Computed values

We ran DFT-r2SCAN on Co4RuGa5 in P4/mmm and found that its average Bader volume of Co is 12.1 Å^3, its average Bader volume of Ru is 15.7 Å^3 and its average Bader volume of Ga is 11.4 Å^3.
When CsKTiSeS2 in C2/m is calculated with r2SCAN+rVV10, the average Bader volume of Cs is 39.3 Å^3, the average Bader volume of K is 22.5 Å^3, the average Bader volume of Ti is 10.5 Å^3, the average Bader volume of Se is 44.5 Å^3 and the average Bader volume of S is 38.5 Å^3.
We ran DFT-r2SCAN on the titanium selenide Ti8Se3 in C2/m, No. 12 and found that its average Bader volume of Ti is 14.4 Å^3 and its average Bader volume of Se is 22.5 Å^3.
We ran r2SCAN+rVV10 on C10H8CdN6Se2 in P21/c, No. 14 and found that its average Bader volume of Cd is 15.9 Å^3, its average Bader volume of C is 9.9 Å^3, its average Bader volume of N is 16.7 Å^3, its average Bader volume of H is 6.0 Å^3 and its average Bader volume of Se is 35.2 Å^3.
We ran r2SCAN+rVV10 on Ra2PI in R-3m, No. 166 and found that its average Bader volume of Ra is 35.4 Å^3, its average Bader volume of P is 46.1 Å^3 and its average Bader volume of I is 57.4 Å^3.
When La8ZnBi5 in I-4 is calculated with r2SCAN+rVV10, the average Bader volume of La is 26.8 Å^3, the average Bader volume of Zn is 35.0 Å^3 and the average Bader volume of Bi is 43.4 Å^3.
We ran r2SCAN+U on the rubidium sodium nickel fluoride Rb2NaNiF6 in I4/mmm, No. 139 and found that its average Bader volume of Rb is 22.8 Å^3, its average Bader volume of Na is 7.9 Å^3, its average Bader volume of Ni is 7.0 Å^3 and its average Bader volume of F is 14.0 Å^3.
When SrMgPdGa2 intermetallic in Imm2, No. 44 is calculated with DFT-r2SCAN, the average Bader volume of Sr is 19.5 Å^3, the average Bader volume of Mg is 7.3 Å^3, the average Bader volume of Pd is 29.8 Å^3 and the average Bader volume of Ga is 25.4 Å^3.
When Mg3ZnV8O16 in C2 is calculated with r2SCAN+U, the average Bader volume of Mg is 5.2 Å^3, the average Bader volume of Zn is 10.8 Å^3, the average Bader volume of V is 7.8 Å^3 and the average Bader volume of O is 13.1 Å^3.
We ran r2SCAN+rVV10 on AgTe5 in Cm and found that its average Bader volume of Ag is 26.3 Å^3 and its average Bader volume of Te is 35.8 Å^3.
When the palladium chromium fluoride PdCrF6 in R-3, No. 148 is calculated with r2SCAN+U, the average Bader volume of Pd is 12.2 Å^3, the average Bader volume of Cr is 7.3 Å^3 and the average Bader volume of F is 12.7 Å^3.
We ran r2SCAN+rVV10 on tunisite (NaCa2Al4(CO3)4(OH)8Cl) and found that its average Bader volume of Cl is 32.8 Å^3.
When the strontium gold antimonide Sr2Au7Sb in P-4m2, No. 115 is calculated with DFT-r2SCAN, the average Bader volume of Sr is 19.0 Å^3, the average Bader volume of Au is 24.3 Å^3 and the average Bader volume of Sb is 24.3 Å^3.
We ran DFT-r2SCAN on Nb12ZnAl3 intermetallic in Pmmm, No. 47 and found that its average Bader volume of Nb is 17.9 Å^3, its average Bader volume of Zn is 16.5 Å^3 and its average Bader volume of Al is 15.2 Å^3.
We ran DFT-r2SCAN on the strontium platinum arsenide SrPtAs2 in P2/m, No. 10 and found that its average Bader volume of Sr is 19.1 Å^3, its average Bader volume of Pt is 26.0 Å^3 and its average Bader volume of As is 24.8 Å^3.
When LaCu5Al7 intermetallic in Imm2, No. 44 is calculated with DFT-r2SCAN, the average Bader volume of La is 20.9 Å^3, the average Bader volume of Cu is 17.1 Å^3 and the average Bader volume of Al is 12.9 Å^3.
When C10H15N9Zn in P-1, No. 2 is calculated with r2SCAN+rVV10, the average Bader volume of Zn is 10.5 Å^3, the average Bader volume of C is 9.2 Å^3, the average Bader volume of N is 14.3 Å^3 and the average Bader volume of H is 6.2 Å^3.
We ran DFT-r2SCAN on K2NF7 in P-1 and found that its average Bader volume of K is 18.9 Å^3, its average Bader volume of N is 8.9 Å^3 and its average Bader volume of F is 16.0 Å^3.
When C6H16Br4N2Pb in P21/c, No. 14 is calculated with r2SCAN+rVV10, the average Bader volume of N is 12.8 Å^3, the average Bader volume of H is 5.6 Å^3, the average Bader volume of Pb is 24.7 Å^3, the average Bader volume of C is 10.5 Å^3 and the average Bader volume of Br is 41.9 Å^3.
When CaAgAl2 intermetallic in R-3m, No. 166 is calculated with DFT-r2SCAN, the average Bader volume of Ca is 14.4 Å^3, the average Bader volume of Ag is 26.5 Å^3 and the average Bader volume of Al is 19.8 Å^3.
When AuSb2Xe2F12 in P-1 is calculated with r2SCAN+rVV10, the average Bader volume of Au is 19.8 Å^3, the average Bader volume of Sb is 8.3 Å^3, the average Bader volume of Xe is 38.7 Å^3 and the average Bader volume of F is 15.3 Å^3.
When WRu3 intermetallic in Imm2, No. 44 is calculated with DFT-r2SCAN, the average Bader volume of W is 13.5 Å^3 and the average Bader volume of Ru is 14.3 Å^3.
When the francium plutonium oxide Fr2PuO3 in Cmc21, No. 36 is calculated with r2SCAN+U, the average Bader volume of Fr is 38.5 Å^3, the average Bader volume of Pu is 18.9 Å^3 and the average Bader volume of O is 18.1 Å^3.
When Zr3Ta3FeGa2 intermetallic in P-62m, No. 189 is calculated with DFT-r2SCAN, the average Bader volume of Zr is 15.2 Å^3, the average Bader volume of Ta is 19.5 Å^3, the average Bader volume of Fe is 16.8 Å^3 and the average Bader volume of Ga is 21.2 Å^3.
When ilmenite-type zinc metagermanate in R-3, No. 148 is calculated with DFT-r2SCAN, the average Bader volume of Zn is 9.0 Å^3, the average Bader volume of Ge is 6.1 Å^3 and the average Bader volume of O is 11.4 Å^3.
When C20H24N6NiO4 in P-1 is calculated with r2SCAN+rVV10, the average Bader volume of N is 11.4 Å^3, the average Bader volume of H is 5.9 Å^3, the average Bader volume of Ni is 13.4 Å^3, the average Bader volume of C is 9.7 Å^3 and the average Bader volume of O is 16.3 Å^3.
We ran DFT-r2SCAN on BaCaRhIn2 in P4/mmm and found that its average Bader volume of Ba is 32.7 Å^3, its average Bader volume of Ca is 16.3 Å^3, its average Bader volume of Rh is 27.5 Å^3 and its average Bader volume of In is 35.3 Å^3.
We ran DFT-r2SCAN on Zr3Fe2Si3 in Cmcm and found that its average Bader volume of Zr is 14.8 Å^3, its average Bader volume of Fe is 13.9 Å^3 and its average Bader volume of Si is 18.6 Å^3.
When CaAu2 in P6/mmm is calculated with DFT-r2SCAN, the average Bader volume of Ca is 13.7 Å^3 and the average Bader volume of Au is 27.0 Å^3.
When LaInSnBi intermetallic in Pmmm, No. 47 is calculated with r2SCAN+rVV10, the average Bader volume of La is 23.4 Å^3, the average Bader volume of In is 26.8 Å^3, the average Bader volume of Sn is 30.2 Å^3 and the average Bader volume of Bi is 32.8 Å^3.
When AgAu2Zn intermetallic in Cmmm, No. 65 is calculated with DFT-r2SCAN, the average Bader volume of Ag is 15.3 Å^3, the average Bader volume of Au is 19.4 Å^3 and the average Bader volume of Zn is 12.4 Å^3.
When La2(CN2)3 in R-3c, No. 167 is calculated with DFT-r2SCAN, the average Bader volume of La is 21.0 Å^3, the average Bader volume of C is 7.3 Å^3 and the average Bader volume of N is 20.7 Å^3.